First-principles data

* Rb$_3$RhO$_3$ in Cmcm: r²SCAN main component V$_{zz}$ of the EFG tensor at Rh -41.8 ×10²¹ V/m², asymmetry parameter of the electric field gradient at Rh 0.09
* AgFe(SeO$_3$)$_2$ in Pna2$_1$: r2SCAN+U calculated dE_g^dir/d ln V 1.73 eV, fractional change in magnetic moment per fractional change in volume -0.01, bulk modulus (K) 52.8 GPa
* SrZn$_2$GaSn in I4mm: r²SCAN real part of the dielectric function at 633 nm 5.8, imaginary part of the dielectric function at 633 nm 22
* C12H13O9Rb in P-1: r2SCAN+rVV10 main component V$_{zz}$ of the EFG tensor at Rb 4.84 ×10²¹ V/m², asymmetry parameter of the electric field gradient at Rb 1, modulus of the rubidium nuclear quadrupole coupling e²Qq/h 15.6 MHz, highest zero-field quadrupole resonance frequency of the Rb nuclei 9.03 MHz
* Ti$_3$Nb in Pmmn: r²SCAN magnetic moment 0.00 Bohr magnetons per atom
* (La$_{0.35}$Bi$_{0.65}$)$_2$Sn$_2$O$_7$ in Fd-3m, random mixed crystal: r²SCAN (remark: The cell didn't keep the structure that is given, since the atoms of one kind of site moved 0.31 Å together, so its values are those of a distorted form) mixing enthalpy -15.4 meV per atom, regular-solution coefficient of the mixing energy -0.373 eV per shared site, crystallographic density D$_x$ 7.76 g/cm3, excess volume over the linear Vegard interpolation between end members 1.5 %
* CsRu(NH$_3$)$_6$(ClO$_4$)$_2$Cl$_2$ in R-3: r2SCAN+rVV10 shifted to the HSE06 gap ordinary refractive index at 589 nm 1.62, refractive index n in the crystallographic c direction at λ = 589 nm 1.61
* weberite-type Na$_2$MgGaF$_7$: r²SCAN (remark: has imaginary modes) lowest phonon frequency ω$_{min}$ (imaginary shown as negative) -38 cm^-1, upper limit of the phonon spectrum 632 cm^-1, highest zone-center longitudinal optical phonon frequency 631 cm^-1
* Dy2NpN4 in Pbam: r²SCAN effective mass of holes in the a direction 4.5 m₀, m$_h$* along b 4.5 m₀
* TaOI$_2$Br in C2/m: r2SCAN+rVV10 shifted to the HSE06 gap index of refraction along b at a wavelength of 589 nm 2.61, refractive index at 589 nm at 12° to the c axis 2.74, refractive index at 589 nm for light polarized at 21° to a 3.17
* NiAuF in Pmn2$_1$, at 300 K: r²SCAN (remark: metallic, and in good metals electrons carry most of the heat; the lattice part leaves out scattering by electrons, so may be too high) lattice thermal conductivity 2.0 W/(m K), monoisotopic lattice thermal conductivity 2.0 W/(m K), lattice thermal conductivity at a crystallite size of 100 nm 1.7 W/(m K), phonon thermal diffusivity D$_{ph}$ 0.77 mm²/s, volumetric heat capacity at constant volume 2.63 MJ/(m³ K), anharmonic linewidth/frequency (heat-capacity-weighted, %) 3.3
* ordered Cd$_{0.25}$Hg$_{0.75}$O in Pm, -2% biaxial strain in the (010) plane: HSE06+D3(BJ) min. optical phonon freq. at Γ (imag. as negative) -87.11 cm^-1
* SrPt2P2 in P4/nmm: r²SCAN average Bader charge of Sr 1.42 e, average Bader charge of Pt -0.55 e, average Bader charge of P -0.17 e
* CaN$_6$ in Fddd: GGA-PBEsol min. optical phonon freq. at Γ (imag. as negative) 64.65 cm^-1, average lattice thermal conductivity at room temperature 2.163 W/(m K), mean κ$_{lat}$ of the monoisotopic crystal at room temperature 2.163 W/(m K)
* Rb2As2Se3S in P1: r2SCAN+rVV10 occupied Se 4p band center relative to the valence band maximum -1.91 eV, sulfur 3p occupation number per atom 4.8, occupied S 3p band center relative to the valence band maximum -1.79 eV
* AlB$_4$NSb$_4$ in R3m, at 5 GPa: r²SCAN density of states N(E) averaged over approximately E$_F$ ± 0.2 eV 0.231 states/eV per atom
* Y$_3$Mg$_2$In in P-3m1: r²SCAN heat of formation -0.32 eV/atom
* Ti$_6$Rh$_2$Al in C2/m: r²SCAN PDOS(E$_F$) of titanium 3d orbitals per eV per atom of Ti 1.06, PDOS(E$_F$) of rhodium 4d orbitals per eV per atom of Rh 0.40, PDOS(E$_F$) of aluminum 3p orbitals per eV per atom of Al 0.31
* YPd$_5$Al$_4$ in P4/mmm: r²SCAN bulk modulus B$_0$ 148 GPa
* Ba2MgAg6Ga in R-3m: r²SCAN absorptive part of the interband relative permittivity at 0.5 eV 78, absorptive part of the interband relative permittivity at 0.75 eV 60, absorptive part of the interband relative permittivity at 1 eV 34, absorptive part of the interband relative permittivity at 1.25 eV 24, absorptive part of the interband relative permittivity at 1.5 eV 20, absorptive part of the interband relative permittivity at 2 eV 11
* MgZn4S4Te in Imm2: HSE crystallographic density D$_x$ 4.058 g/cm3, mean distance to the closest neighbouring atom 2.403 angstrom, a-axis length 3.960 angstrom, lattice parameter b 3.986 angstrom, c-axis lattice parameter 28.09 angstrom, mean distance between the magnesium site and the 4 closest atoms 2.581 angstrom
* Bi$_6$Ti$_3$TeO$_{18}$ in P1, Al-on-Ti substitution, site 1a at 0.19 0.05 0.42, in the growth that favours it most: r2SCAN with HSE06 band edges (remark: further charges may be stable) defect formation energy at the valence band maximum (q = +1) 1.00 eV, defect formation energy at the valence band maximum (q = -1) 2.37 eV
* Gd$_3$SbO$_3$ in C2/m: r2SCAN and PBEsol max. polar LO freq. 542 cm^-1
* Ba$_4$B$_{11}$O$_{20}$F in Cmc2$_1$: HSEsol heat of formation -2.89 eV/atom